With r2SCAN+rVV10, we obtain for RbYMnSe3 (Cmcm) a 4p-projected electron count per Rb site in the occupied bands of 6.0, a barycentre of the filled part of the Rb 4p band referenced to the valence band edge Ev of -10.53 eV, a 4d-projected electron count per Y site in the occupied bands of 1.8, a 3d-projected electron count per Mn site in the occupied bands of 5.4, a barycentre of the filled part of the Mn 3d band referenced to the valence band edge Ev of -2.49 eV and a 4p-projected electron count per Se site in the occupied bands of 4.9.
Calculations on Na3Hg2IrO6 (C2/m) with r²SCAN yield a 5d-projected electron count per Hg site in the occupied bands of 9.9, an EF-referenced center of mass of the occupied Hg 5d partial DOS of -6.01 eV, a 5d-projected electron count per Ir site in the occupied bands of 6.3, an EF-referenced center of mass of the occupied Ir 5d partial DOS of -4.36 eV, a 2p-projected electron count per O site in the occupied bands of 5.0 and an EF-referenced center of mass of the occupied O 2p partial DOS of -3.33 eV.
Calculations on ScNbIr2Sb2 (Pmn21) with r²SCAN yield a 5s-projected electron count per Sb site in the occupied bands of 1.5, a barycentre of the filled part of the Sb 5s band referenced to the valence band edge Ev of -10.39 eV, a 5p-projected electron count per Sb site in the occupied bands of 3.5 and a barycentre of the filled part of the Sb 5p band referenced to the valence band edge Ev of -3.91 eV.
With r²SCAN, we obtain for KInMo2O8 (Pnma) a 4d-projected electron count per Mo site in the occupied bands of 3.4, a barycentre of the filled part of the Mo 4d band referenced to the valence band edge Ev of -3.42 eV, a 2p-projected electron count per O site in the occupied bands of 4.8 and a barycentre of the filled part of the O 2p band referenced to the valence band edge Ev of -1.75 eV.
Calculations on NbW3Fe8 (P3m1) with r²SCAN yield a 4d-projected electron count per Nb site in the occupied bands of 4.4, an EF-referenced center of mass of the occupied Nb 4d partial DOS of -2.41 eV, a 5d-projected electron count per W site in the occupied bands of 5.1, an EF-referenced center of mass of the occupied W 5d partial DOS of -2.49 eV, a 3d-projected electron count per Fe site in the occupied bands of 6.7 and an EF-referenced center of mass of the occupied Fe 3d partial DOS of -2.76 eV.
With r2SCAN+rVV10, we obtain for C20H24Cd2Cl4N2O4 (P-1) a 2p-projected electron count per C site in the occupied bands of 2.8, a barycentre of the filled part of the C 2p band referenced to the valence band edge Ev of -5.40 eV, a 2p-projected electron count per O site in the occupied bands of 4.8, a barycentre of the filled part of the O 2p band referenced to the valence band edge Ev of -4.08 eV, a 3p-projected electron count per Cl site in the occupied bands of 5.7 and a barycentre of the filled part of the Cl 3p band referenced to the valence band edge Ev of -2.17 eV.
With r2SCAN+rVV10, we obtain for InGeTe3 (P21/m) a 5s-projected electron count per Te site in the occupied bands of 1.8, an EF-referenced center of mass of the occupied Te 5s partial DOS of -10.90 eV, a 5p-projected electron count per Te site in the occupied bands of 4.2 and an EF-referenced center of mass of the occupied Te 5p partial DOS of -2.46 eV.
Calculations on Zr3Pd2Ga4 (C2/m) with r²SCAN yield a 4p-projected electron count per Ga site in the occupied bands of 2.3 and an EF-referenced center of mass of the occupied Ga 4p partial DOS of -3.07 eV.
Calculations on Rb2PdTe2 (Immm) with r2SCAN+rVV10 yield a 4p-projected electron count per Rb site in the occupied bands of 6.0, a barycentre of the filled part of the Rb 4p band referenced to the valence band edge Ev of -11.53 eV, a 4d-projected electron count per Pd site in the occupied bands of 9.3, a barycentre of the filled part of the Pd 4d band referenced to the valence band edge Ev of -2.34 eV, a 5s-projected electron count per Te site in the occupied bands of 1.8 and a barycentre of the filled part of the Te 5s band referenced to the valence band edge Ev of -10.50 eV.
With r²SCAN, we obtain for Ca4Ir7As6 (Im-3m) a 5d-projected electron count per Ir site in the occupied bands of 8.1, an EF-referenced center of mass of the occupied Ir 5d partial DOS of -3.03 eV, a 4s-projected electron count per As site in the occupied bands of 1.7, an EF-referenced center of mass of the occupied As 4s partial DOS of -12.22 eV, a 4p-projected electron count per As site in the occupied bands of 3.7 and an EF-referenced center of mass of the occupied As 4p partial DOS of -4.62 eV.
With r2SCAN+U, we obtain for Ra2GdUO6 (Fm-3m) a 5d-projected electron count per Gd site in the occupied bands of 1.3, a barycentre of the filled part of the Gd 5d band referenced to the valence band edge Ev of -3.55 eV, a 4f-projected electron count per Gd site in the occupied bands of 7.1, a barycentre of the filled part of the Gd 4f band referenced to the valence band edge Ev of -3.05 eV, a 6d-projected electron count per U site in the occupied bands of 1.8 and a barycentre of the filled part of the U 6d band referenced to the valence band edge Ev of -3.94 eV.
Calculations on Sn2GeTe3 (Pm) with r2SCAN+rVV10 yield a 5s-projected electron count per Sn site in the occupied bands of 1.9, a barycentre of the filled part of the Sn 5s band referenced to the valence band edge Ev of -6.58 eV, a 5p-projected electron count per Sn site in the occupied bands of 2.0, a 4s-projected electron count per Ge site in the occupied bands of 1.9, a barycentre of the filled part of the Ge 4s band referenced to the valence band edge Ev of -7.83 eV and a 4p-projected electron count per Ge site in the occupied bands of 2.2.